Calculated properties

We ran hybrid DFT (HSE06) on NaLiCu2O4 in Cm and found that its calculated direct band gap is 2.33 eV and its calculated band gap with SOC is 2.06 eV.

When ordered Sn₀.₅Ge₀.₅Te in No. 62 is calculated with hybrid DFT (HSE06), the calculated direct band gap is 0.96 eV, the calculated band gap with SOC is 0.48 eV and the calculated min. direct gap (incl. SOC) is 0.85 eV.